DFT results

[r2SCAN meta-GGA] cubic CdTe, (110) plane strained biaxially by -2%: lowest zone-center optical phonon frequency (negative if imaginary) = 140.2 cm⁻¹, Tr(κ_L)/3 at room temperature = 5.844 W m⁻¹ K⁻¹, isotropic average of the lattice thermal conductivity tensor at room temperature in the absence of isotopic disorder = 5.991 W m⁻¹ K⁻¹; vs measured: unstrained CdTe (F-43m): thermal conductivity 0.06 W/(cm K) (300 K)
[HSE06 hybrid DFT] PrBr3 in P63/m, #176, mobile electrons: Seebeck coefficient at room temperature and a carrier concentration of 1e+18 cm⁻³ = -504 μV/K, Seebeck coefficient at room temperature and a carrier concentration of 1e+19 cm⁻³ = -308 μV/K, Seebeck coefficient at room temperature and a carrier concentration of 1e+20 cm⁻³ = -134 μV/K, Seebeck coefficient at room temperature and a carrier concentration of 1e+21 cm⁻³ = -67 μV/K
[HSE06 hybrid DFT] InLiRb2Br6 in Fm-3m, #225: computed lowest direct bandgap = 2.86 eV, computed band gap including spin-orbit coupling = 2.76 eV
[r2SCAN meta-GGA] AuRbO2 in Cmcm, #63: electron effective mass along the c axis = 0.64 mₑ, electron effective mass along b = 2.8 mₑ, m_e*[100] = 4.2 mₑ
[GGA-PBEsol] WVC in P31m, #157: bulk modulus B_0 = 312 GPa
[r2SCAN meta-GGA] CuGa2Te4 in P-42m: average volume per atom = 29.5 Å3/atom
[r2SCAN+U] SrCrSn(PO4)3 in R-3: E above hull = 3 meV/atom, density ρ = 3.91 g/cm³, DFT+SOC formation energy = -2.605 eV atom⁻¹
[r2SCAN meta-GGA] Mg14MnSb in P-6m2: average Mn Bader charge = -3.78 e, average Sb Bader charge = -2.69 e
[mBJ] Nb2SnSrO8 in C2/m, #12: computed smallest direct gap = 5.380 eV
[HSE06 + SOC] BaC2S2O6F6 in C2/c, #15, mobile holes (h⁺) (remark: The holes are so heavy that they may hop rather than move in bands, which the calculation assumes): Seebeck coefficient at 900 K and a carrier concentration of 1e+18 cm⁻³ = 822 μV/K, Seebeck coefficient at 900 K and a carrier concentration of 1e+19 cm⁻³ = 623 μV/K, Seebeck coefficient at 900 K and a carrier concentration of 1e+20 cm⁻³ = 424 μV/K, Seebeck coefficient at 900 K and a carrier concentration of 1e+21 cm⁻³ = 224 μV/K
[GGA-PBEsol] MnHf4 in Ibam, #72, (001) plane strained biaxially by +0.5%: computed electronic band gap = 0.00 eV
[r2SCAN meta-GGA] Pt2YCaP2 in P-3m1, #164: E_form = -1.40 eV atom⁻¹